Computed values

With r²SCAN+rVV10 with HSE06 band edges, we obtain for a V_Te center in CdAlSbTe (R3m) (in the growth that favours it most) (remark: further charges may be stable) an energy of defect formation with the Fermi level at the gap centre of 1.44 eV.
Calculations on the lanthanum rhodium iridium telluride La4RhIrTe2 (P2/m) with r²SCAN+rVV10 yield a second-order elastic constant C46 of 10.0 GPa.
With DD-RSH-CAM, we obtain for a Ru_i center in tetragonal zirconium oxide (remark: further charges may be stable) a ZPL of the conduction-band-to-defect transition (initial charge state +3) of 3.96 eV, a reorganization energy for electron capture by the q = +3 defect of 0.97 eV, a mean phonon energy Eph for capture of an electron by the +3 charge state of 70 meV, a lower bound to the Huang-Rhys S factor for electron capture at a centre in charge state +3 of 13.9, a classical barrier height Eb for radiationless electron capture at defect charge +3 of 2.29 eV and a peak photon energy emitted if electron capture by the +3 charge state is radiative of 2.99 eV.
Calculations on CB electrons in silver copper niobium selenide AgCu2NbSe4 (P-42m) with r²SCAN + SOC yield a thermoelectric power at 900 K and a carrier density of 1e+18 cm⁻³ of -705 μV/K, a thermoelectric power at 900 K and a carrier density of 1e+19 cm⁻³ of -510 μV/K, a thermoelectric power at 900 K and a carrier density of 1e+20 cm⁻³ of -316 μV/K and a thermoelectric power at 900 K and a carrier density of 1e+21 cm⁻³ of -143 μV/K.
Calculations on the interface of AlAsP (P fraction 0.3125) with AlAsP (P fraction 0.6875) (substrate: GaAs(001)) with HSE06 + SOC yield a conduction-band offset (AlAs0.3125P0.6875 minus AlAs0.6875P0.3125) of -0.165 eV, a valence-band offset (AlAs0.6875P0.3125 minus AlAs0.3125P0.6875) of 0.116 eV, a computed Eg(AlAs0.6875P0.3125) of 1.930 eV and a computed Eg(AlAs0.3125P0.6875) of 1.880 eV.
Calculations on InAl7As5Bi3 (R3m) with PBEsol yield a lowest zone-center optical phonon frequency (negative if imaginary) of 21.72 cm^-1.
Calculations on AlAs (aluminium arsenide) with MS2 yield a single-crystal elastic constant C33 of 119 GPa, a single-crystal elastic constant C44 of 58.4 GPa and a single-crystal elastic constant C66 of 58.4 GPa. When it is measured, the C44 is 59.4 GPa (cubic, 298 K).
Calculations on MnCo (Imma) with r2SCAN yield a color coordinate L* of 74, a CIELAB a* (+ red, − green) of 0.00, a yellowness (b*) of -3 and a chroma in the CIE L*a*b* colour space of 3.